DFT results

At the r2SCAN level, NbV2Co9 in No. 123 shows a ρλ figure of merit along the worst transport axis of 30.0 ×10⁻¹⁶ Ω m² and a spin polarization P of the electric current of -38 %.
According to r²SCAN+rVV10, ZrTi2Te4 in No. 12 has a ρλ figure of merit along the worst transport axis of 75.5 ×10⁻¹⁶ Ω m² and a spin polarization P of the electric current of 7 %.
At the r²SCAN+rVV10 level, Y8SiAs3Te4 in R-3m shows a ρλ figure of merit along the worst transport axis of 34.8 ×10⁻¹⁶ Ω m².
According to r2SCAN, SrCo2Zn9 in No. 141 has a ρλ figure of merit along the worst transport axis of 33.1 ×10⁻¹⁶ Ω m².
At the r2SCAN level, ScCoNi2Ga4 in No. 166 shows a ρλ figure of merit along the worst transport axis of 35.6 ×10⁻¹⁶ Ω m² and a spin polarization P of the electric current of 37 %.
According to r2SCAN, Sr3Rh4Si4 in Immm has a ρλ figure of merit along the worst transport axis of 50.9 ×10⁻¹⁶ Ω m².
At the r2SCAN level, Ir2Cu3 in No. 166 shows a ρλ figure of merit along the worst transport axis of 10.6 ×10⁻¹⁶ Ω m².
According to r2SCAN, AgAu2Bi2 in No. 127 has a ρλ figure of merit along the worst transport axis of 15.5 ×10⁻¹⁶ Ω m².
At the r2SCAN level, Mg2MnAl3S8 in No. 166 shows a ρλ figure of merit along the worst transport axis of 152 ×10⁻¹⁶ Ω m² and a spin polarization P of the electric current of 100 %.
At the r2SCAN level, CaZrNi2As2 in No. 194 shows a ρλ figure of merit along the worst transport axis of 44.1 ×10⁻¹⁶ Ω m².
According to r2SCAN, Ni25Ge9 in No. 147 has a ρλ figure of merit along the worst transport axis of 22.8 ×10⁻¹⁶ Ω m².
At the r2SCAN level, Mg6Cu2In in No. 71 shows a ρλ figure of merit along the worst transport axis of 18.4 ×10⁻¹⁶ Ω m².
According to r2SCAN, Rh2IrAl8 in No. 8 has a ρλ figure of merit along the worst transport axis of 31.5 ×10⁻¹⁶ Ω m².
At the r2SCAN level, NbVW14 in No. 65 shows a ρλ figure of merit along the worst transport axis of 10.6 ×10⁻¹⁶ Ω m².
According to r2SCAN, Ru2ZnGa2 in No. 127 has a ρλ figure of merit along the worst transport axis of 282 ×10⁻¹⁶ Ω m².
At the r2SCAN level, TiPd2Au3 in No. 11 shows a ρλ figure of merit along the worst transport axis of 31.3 ×10⁻¹⁶ Ω m².
At the r2SCAN level, VGa2Al8 in C2/m shows a ρλ figure of merit along the worst transport axis of 20.5 ×10⁻¹⁶ Ω m².
According to r2SCAN, Mn2Ni5As3 in Cmc21 has a ρλ figure of merit along the worst transport axis of 42.0 ×10⁻¹⁶ Ω m² and a spin polarization P of the electric current of 46 %.
At the r²SCAN+U level, Ba3Ta2MoO9 in P-3m1 shows a ρλ figure of merit along the worst transport axis of 44.1 ×10⁻¹⁶ Ω m² and a spin polarization P of the electric current of -100 %.
According to r2SCAN, Pr2WC2 in No. 136 has a ρλ figure of merit along the worst transport axis of 49.4 ×10⁻¹⁶ Ω m².
According to r2SCAN, Ni4Rh2Pt3 in No. 12 has a ρλ figure of merit along the worst transport axis of 10.1 ×10⁻¹⁶ Ω m² and a spin polarization P of the electric current of 24 %.
According to r2SCAN, Ca3MgAu3 in No. 63 has a ρλ figure of merit along the worst transport axis of 30.2 ×10⁻¹⁶ Ω m².
According to r2SCAN, Sc2ZrPd3 in No. 123 has a ρλ figure of merit along the worst transport axis of 14.8 ×10⁻¹⁶ Ω m².
According to r2SCAN, modderite (CoAs) has a ρλ figure of merit along the worst transport axis of 21.1 ×10⁻¹⁶ Ω m² and a spin polarization P of the electric current of 37 %.
At the r2SCAN level, SrNi4As3 in P4/mmm shows a ρλ figure of merit along the worst transport axis of 57.1 ×10⁻¹⁶ Ω m².
According to r2SCAN, Ti4AuSbN2 in P-6m2 has a ρλ figure of merit along the worst transport axis of 27.4 ×10⁻¹⁶ Ω m² and a spin polarization P of the electric current of -4 %.
According to r2SCAN, Ti2Fe3Ge2 in No. 160 has a ρλ figure of merit along the worst transport axis of 74.3 ×10⁻¹⁶ Ω m² and a spin polarization P of the electric current of -54 %.
At the r2SCAN level, La2Pt2GeAs in No. 187 shows a ρλ figure of merit along the worst transport axis of 34.2 ×10⁻¹⁶ Ω m².
According to r2SCAN, ScCuSi in No. 186 has a ρλ figure of merit along the worst transport axis of 135 ×10⁻¹⁶ Ω m².
According to r2SCAN, HfZrIn in No. 107 has a ρλ figure of merit along the worst transport axis of 119 ×10⁻¹⁶ Ω m².
At the r2SCAN level, Sc3Ge2 in No. 148 shows a ρλ figure of merit along the worst transport axis of 58.5 ×10⁻¹⁶ Ω m².
At the r2SCAN level, CaTiIr2Ga in No. 119 shows a ρλ figure of merit along the worst transport axis of 18.8 ×10⁻¹⁶ Ω m².